With r²SCAN, we obtain for Rh6B2P (C2/m) a mean atomic volume of 12.7 Å^3/atom. Calculations on Y2BiO5 (P21) with r2SCAN+rVV10 yield a mean atomic volume of 14.4 Å^3/atom.